{"formula": "SnTaV2O8", "sg": "Cmmm", "xc": "r2SCAN+U", "D(EF) [per eV per atom]": 0.13}
{"formula": "TiTa2Ir", "sg": "Ama2", "xc": "DFT-r2SCAN", "zz component of the Ti electric-field-gradient tensor in its principal axis system [×10²¹ V/m²]": 2.02, "η of the EFG at Ti": 0.40, "absolute value of eQV_zz/h at the titanium nucleus [MHz]": 12.1, "highest zero-field quadrupole resonance frequency of the Ti nuclei [MHz]": 2.54}
{"formula": "Sm2US5", "sg": "Pnma", "xc": "DFT-r2SCAN", "remark": "without LO-TO splitting", "highest Γ-point phonon frequency [cm⁻¹]": 336}
{"formula": "MnSnGeO5", "sg": "C2/c", "xc": "DFT-HSE06", "maximum absolute site-projected moment within Mn spheres [μB]": 4.19}
{"formula": "Tl4BrCl3", "sg": "Pmmm", "xc": "r2SCAN shifted to the HSE06 gap with spin–orbit coupling", "calculated absorption onset relative to the band gap [eV]": 0.58, "direct absorption edge (α = 10 μm⁻¹) [eV]": 3.61, "α at 589 nm (direct transitions only) [per μm]": 0.012, "theoretical maximum power conversion efficiency of a 0.5 μm thick solar cell from direct absorption [%]": 10.7}
{"formula": "LuTe3", "sg": "Cmcm", "xc": "r2SCAN with spin–orbit coupling", "remark": "The undoped crystal's own electrons and holes change the coefficient by 10 μV/K or more up to 10²⁰ per cm³ at 300 K, up to 10²¹ at 600 K and up to 10²¹ at 900 K, and the second set's often at heavier doping and lower temperature too. Those values, of which some even have their sign reversed, hang on the overlap, and on giving electrons and holes the same relaxation time. r2SCAN can close a real gap", "intrinsic c-axis conductivity normalised by the relaxation time τ at 300 K [×10¹⁸ per Ω m s]": 1100, "intrinsic c-axis conductivity normalised by the relaxation time τ at 600 K [×10¹⁸ per Ω m s]": 1100, "intrinsic c-axis conductivity normalised by the relaxation time τ at 900 K [×10¹⁸ per Ω m s]": 1100}
{"formula": "V2TeSe6", "sg": "P-31m", "case": "on the lattice of Sn2TeSe6", "xc": "r2SCAN+D3(BJ)", "avg. NN distance rNN [angstrom]": 2.597, "average distance from the V site to its 6 nearest neighbors [angstrom]": 2.577}
{"formula": "distorted inverse spinel LiCuVO4", "xc": "DFT-r2SCAN", "phonon free energy at 50 K [meV/atom]": 71, "phonon free energy at 100 K [meV/atom]": 70, "phonon free energy at 200 K [meV/atom]": 62, "phonon free energy at 298 K [meV/atom]": 47, "phonon free energy at 600 K [meV/atom]": -35, "phonon free energy at 1000 K [meV/atom]": -198}
{"formula": "TiTaCr", "sg": "C2/c", "xc": "DFT-r2SCAN", "maximum magnetic moment on an individual atom [μB]": 2.63, "μ_0M_s [T]": 0.00, "absolute spin polarisation at the Fermi level [%]": 0.00}
{"formula": "tetragonal PbTiO3", "sg": "P4mm", "case": "Cl on O's site, site 1b at 0.5 0.5 0.84", "xc": "r2SCAN with HSE06 band edges", "remark": "further charges may be stable", "0–0 transition energy for hole capture starting from charge state 0 [eV]": 2.60, "relaxation energy E_rel (hole capture, initial charge 0) [eV]": 0.68, "mean energy of the phonons coupled to hole capture by a centre of charge 0 [meV]": 84, "lower bound on the Huang–Rhys factor S for hole capture in charge state 0": 8.1, "classical hole capture barrier (q = 0) [eV]": 1.34, "luminescence peak if a centre of charge 0 captures a hole radiatively [eV]": 1.91}
{"formula": "Tutton salt Rb2Ni(SeO4)2·6H2O (10-2) surface", "case": "half a plane of H termination above half a plane of H and H", "xc": "r2SCAN+U", "local moment on the nickel atoms nearest the surface [μB]": 1.73}
{"formula": "Sr4InS5", "sg": "I4", "xc": "r2SCAN+rVV10", "L*": 53, "CIE a*": -3, "CIELAB b*": -2, "colour coordinate C* (CIELAB)": 3}
{"formula": "Sr2Rh2Cd", "sg": "Immm", "xc": "DFT-r2SCAN", "first-neighbor distance r(Rh–Rh) [angstrom]": 2.62, "Rh–Cd nearest-neighbor distance [angstrom]": 2.77, "Sr–Rh nearest-neighbor distance [angstrom]": 3.17}
{"formula": "AgAl(SeO4)2", "sg": "C2/m", "xc": "DFT-r2SCAN", "incompressibility [GPa]": 52}
{"formula": "YSnGe", "sg": "Cmcm", "xc": "DFT-r2SCAN", "maximum ρλ over the transport axes [×10⁻¹⁶ Ω m²]": 31.6}
{"formula": "MgAgInTe3", "sg": "Cm", "xc": "DFT-PBEsol", "lowest ω_opt(Γ) (< 0 if imaginary) [cm⁻¹]": 28.89}
{"formula": "NiRuSn4", "sg": "I4/mcm", "xc": "DFT-r2SCAN", "bare plasma frequency ωpl [eV]": 3.93, "rms Fermi velocity ⟨v_F²⟩^(1/2) [×10⁵ m/s]": 5.15, "product of resistivity and mean free path [×10⁻¹⁶ Ω m²]": 18.2, "lowest free-carrier plasma energy [eV]": 3.37, "ωp,max [eV]": 4.18, "ρλ product along the best axis [×10⁻¹⁶ Ω m²]": 16.7}
{"formula": "BiSb2As", "sg": "R3m", "xc": "r2SCAN+rVV10", "stiffness coefficient c11 [GPa]": 77.1, "stiffness coefficient c12 [GPa]": 29.6, "stiffness coefficient c13 [GPa]": 15.6, "stiffness coefficient c33 [GPa]": 32.1, "stiffness coefficient c44 [GPa]": 10.2, "stiffness coefficient c14 [GPa]": -2.6}
{"formula": "hexagonal Co(0001) on top of cubic C(111), lattice match 2", "xc": "r2SCAN+rVV10 with HSE06 band edges", "remark": "this method failed a lab check: a barrier's change between two metals on one substrate", "n-type SBH [eV]": 4.39, "p-type SBH [eV]": 0.911}
{"formula": "Pu3PO3", "sg": "R-3", "xc": "DFT-HSE06", "calculated smallest valence-to-conduction band separation at the same k-point [eV]": 0.42}
{"formula": "Ca(HSeO3)2·H2O", "sg": "P-1", "xc": "r2SCAN with spin–orbit coupling", "SOC-corrected r2SCAN band gap [eV]": 4.80}
{"formula": "BaInAlF6 (11-20) surface", "sg": "P3m1", "case": "2 F termination above BaInAlF2, from the bulk band edges", "xc": "DFT-HSE06", "E_vac − E_CBM [eV]": 1.1}
{"formula": "Sr2YPd4Sb3", "sg": "P-4m2", "xc": "DFT-r2SCAN", "partial DOS of Sr 4d states at EF per eV and Sr atom": 0.49, "partial DOS of Y 4d states at EF per eV and Y atom": 0.79, "partial DOS of Pd 4d states at EF per eV and Pd atom": 0.33, "partial DOS of Sb 5s states at EF per eV and Sb atom": 0.042, "partial DOS of Sb 5p states at EF per eV and Sb atom": 0.58}
{"formula": "LaY6Al2", "sg": "C2/m", "xc": "DFT-r2SCAN", "bare plasma frequency ωpl [eV]": 1.57, "rms Fermi velocity ⟨v_F²⟩^(1/2) [×10⁵ m/s]": 2.41, "product of resistivity and mean free path [×10⁻¹⁶ Ω m²]": 51.4, "lowest free-carrier plasma energy [eV]": 0.95, "ωp,max [eV]": 2.22, "ρλ product along the best axis [×10⁻¹⁶ Ω m²]": 28.2}
{"formula": "Co2AgCu2", "sg": "R3m", "xc": "PBEsol+DMFT", "largest lasting magnetic moment of any d shell in the paramagnetic regime [μB]": 1.289, "largest equal-time local magnetic moment of any d shell [μB]": 1.756}
{"formula": "cubic BaS(100) on a tetragonal MgTa2O6(100) substrate", "xc": "r2SCAN+rVV10 with HSE06 band edges", "barrier height for holes going from the film to the substrate [eV]": 1.27, "barrier height for electrons going from the substrate to the film [eV]": -0.107}
{"formula": "Pd12Zn3In", "sg": "P4/mmm", "xc": "DFT-r2SCAN", "mean imaginary part of the interband dielectric function from 800 to 2500 nm": 37}
{"formula": "Sc2Ru5SnB2", "sg": "P4/mbm", "xc": "DFT-r2SCAN", "bare plasma frequency ωpl [eV]": 3.58, "rms Fermi velocity ⟨v_F²⟩^(1/2) [×10⁵ m/s]": 2.85, "product of resistivity and mean free path [×10⁻¹⁶ Ω m²]": 13.2, "lowest free-carrier plasma energy [eV]": 2.34, "ωp,max [eV]": 5.24, "ρλ product along the best axis [×10⁻¹⁶ Ω m²]": 7.05}
{"formula": "Ca4In3Ge4", "sg": "C2/m", "xc": "DFT-r2SCAN", "ε1 at 633 nm": 3.6, "dielectric loss factor ε″ at 633 nm wavelength": 24}
{"formula": "TbCrTeO6", "sg": "P-31c", "xc": "r2SCAN+U", "phonon free energy at 50 K [meV/atom]": 73, "phonon free energy at 100 K [meV/atom]": 72, "phonon free energy at 200 K [meV/atom]": 64, "phonon free energy at 298 K [meV/atom]": 49, "phonon free energy at 600 K [meV/atom]": -30, "phonon free energy at 1000 K [meV/atom]": -189}
{"formula": "Sc2MgIn9", "sg": "P4/mmm", "xc": "DFT-r2SCAN", "absolute value of eQV_zz/h at the magnesium nucleus [MHz]": 1.33, "highest zero-field quadrupole resonance frequency of the Mg nuclei [MHz]": 0.399}
{"formula": "MnPtGeO6", "sg": "P-31c", "xc": "r2SCAN+U", "μ_0M_s [T]": 0.40}